Calculated properties

HfV2H4 [I41/a]; PBE; conventional cell volume (28 atoms) 229.7 Å³
Hg3S2Se [P3m1]; PBE; conventional cell volume (6 atoms) 169.6 Å³
Sc3CdAg2Sn3 [Amm2]; SevenNet-0 (machine-learned potential); conventional cell volume 402.4 Å³; number of atoms in the cell 18
Ta3Co2SiC [Fd-3m]; r²SCAN; conventional cell volume 1432 Å³; number of atoms in the cell 112
NiCoFeF6 [P42nm]; r2SCAN+U; conventional cell volume (Z = 2) 210.1 Å³
LiCrHfS4 [Imma]; r²SCAN; conventional cell volume 547.7 Å³; number of formula units Z 4; volume per atom 19.56 Å³
ordered NbMoSe0.5S2.5 [Pm]; PET-OMat-S (machine-learned potential); conventional cell volume (10 atoms) 178.2 Å³
Zn2AgAl [F-43m]; PBE; conventional cell volume (Z = 4) 261.6 Å³
BaZn2P2 [I4/mmm]; PBEsol; conventional cell volume (Z = 2) 203.9 Å³
MnSnSe4 [P2/m]; rVV10; conventional cell volume 147.6 Å³; number of atoms in the cell 6; volume per atom 24.60 Å³
CaYAlTiO6 [P21]; r²SCAN; conventional cell volume 213.0 Å³; number of atoms in the cell 20
Pd2TeI2 [P-6m2]; PBE; conventional cell volume 157.1 Å³; number of atoms in the cell 5; volume per atom 31.41 Å³